DFT results

YMnAl₅ (P4/mmm) / r2SCAN meta-GGA / unit-cell volume 127.2 Å³ / number of atoms in the cell 7
La₁₆VCu₁₅Sb₃₂ (I-42m) / r2SCAN+rVV10 / unit cell volume 3183 Å³ / number of atoms in the cell 128
Sc3HfZr2Ir6 (Cmmm) / r2SCAN meta-GGA / conventional cell volume 411.8 Å³ / number of formula units Z 2
Ca₃La₃GaSi₂ (P-62m) / r2SCAN+rVV10 / cell volume 265.3 Å³ / number of atoms in the cell 9
Y₂Sc₂ZrP₃ (P2₁/m) / r2SCAN+rVV10 / unit-cell volume (Z = 2) 334.4 Å³
Co₂NiSn (P4/mmm) / HSEsol / cell volume V 51.84 Å³ / number of formula units Z 1 / volume per atom 12.96 Å³
Pd2Au3 (Cmcm) / r2SCAN meta-GGA / cell volume 329.8 Å³ / number of atoms in the cell 20
SrCaNb2O6 (P4/mmm) / MACE-MPA-0 (machine-learned potential) / unit cell volume 133.7 Å³ / number of formula units Z 1
HfTiNbSn (P4mm) / r2SCAN meta-GGA / conventional cell volume (Z = 1) 78.03 Å³
Pb₃Ge₅ (C222) / PET-MAD-S 1.6 (machine-learned potential) / unit-cell volume (16 atoms) 385.7 Å³
Nb3AsP2 (Imm2) / DFT (PBE) / unit-cell volume 397.0 Å³ / number of formula units Z 4
GaAlPSb (P2/m) / MS0 / conventional cell volume 201.2 Å³ / number of atoms in the cell 8